DFT results

[r2SCAN+D3(BJ)-ATM] fergusonite yttrium niobate in C2/c, vanadium at the Y position, sublattice concentration 1/8: M_tot per cell = 2 μ_B, highest spin moment of any atom = 1.721 μ_B
[derived from diffusion Monte Carlo on cohesion (with LDA's fixed nodes) and from the RPA on formation and cohesion (on r2SCAN's orbitals)] beta-white phosphorus: RPA underestimation of the cohesive energy = 0.03 eV/atom
[DFT-r2SCAN] Al2Pt2NiCa in Cmmm: mean separation ⟨d⟩ between platinum and its 8 closest neighbors = 2.642 Å
[r2SCAN+U] Ni2InTaO6 in R3: 3d-projected electron count per Ni site in the occupied bands = 8.2, centre of gravity of the occupied Ni 3d states with respect to the top of the valence band = -2.52 eV, 5s-projected electron count per In site in the occupied bands = 0.5, centre of gravity of the occupied In 5s states with respect to the top of the valence band = -5.51 eV, 5p-projected electron count per In site in the occupied bands = 0.7, centre of gravity of the occupied In 5p states with respect to the top of the valence band = -4.16 eV
[DFT-PBEsol] Al2MgGeN4 in I-42m, (1 0 2) surface: surface energy per unit area = 2.2 J/m^2
[DFT-r2SCAN] K2TeOF4 in Cmcm: formation energy relative to the convex hull = 9 meV per atom, cohesive energy per atom = 3.74 eV/atom, mass per unit volume = 3.53 g/cm³, ΔE_f with SOC = -2.438 eV/atom
[DFT-r2SCAN] La2BaO2 in I4/mmm (remark: without LO-TO splitting): highest phonon wavenumber at q = 0 (without LO–TO splitting) = 372 1/cm
[r2SCAN+rVV10] In4AsP3 in I-42m, (2 1 1) surface: surface energy per unit area = 0.9 J/m^2
[r2SCAN + spin-orbit coupling] claudetite II (arsenic trioxide) in P2_1/c, electrons in the conduction band: maximum power factor per unit relaxation time (PF/τ) at 300 K = 12 ×10¹⁰ W/(m K² s), maximum power factor per unit relaxation time (PF/τ) at 600 K = 28 ×10¹⁰ W/(m K² s), maximum power factor per unit relaxation time (PF/τ) at 900 K = 39 ×10¹⁰ W/(m K² s)
[DFT-r2SCAN] Ru2EuP2 in I4/mmm: magnetization M = 1.4 μB/atom
[DFT-HSE06] Ca5BaO6 in C2/m, +3% (001) biaxial strain, out-of-plane dimension fixed: calculated min. direct gap = 4.927 eV, mean in-plane stress σ_∥ (positive = tensile) = 6.542 GPa
[DFT-r2SCAN] AlGa2P2As in I-4m2, at 2 gigapascals: lowest zone-centre optic mode frequency (negative when imaginary) = 90.42 1/cm, direction-averaged lattice contribution to the thermal conductivity at 300 K = 35.34 W/mK, κ_L (⊥ c, 300 K) = 39.25 W/mK, Tr(κ_L)/3 at 300 K with zero isotopic mass variance = 35.98 W/mK
[r2SCAN+rVV10] In2BaSb2 in R-3m: shear modulus of elasticity = 22.8 GPa, Young's modulus E = 57.6 GPa, Poisson's ratio ν = 0.26, mass per unit volume = 5.74 g/cm³, bulk modulus under hydrostatic loading = 40.0 GPa, A^U = 1.2
[DFT-r2SCAN] La8LuSc7O24 in P-1, (02-3) surface: surface energy per unit area = 1.2 J/m^2
[optB86b-vdW] Al4BAs5 in R3m: m_h* (harmonic average over directions) = 0.180 m₀
[r2SCAN+rVV10] C12H8N2O4S in C2/c: E(VB) − E(VB−1) = 0.10 eV